Calculated properties

1. monoclinic CuMnO2: r²SCAN+U density 5.40 g/cm³, energy above competing phases -17 meV/atom; vs experiment: density 5.34 g/cm³ (crednerite)
2. SrCaGe4 (space group Immm): r²SCAN colour CIELAB (L*) 69, colour CIELAB (a*) 2, colour CIELAB (b*) -9, colour CIELAB (C*) 9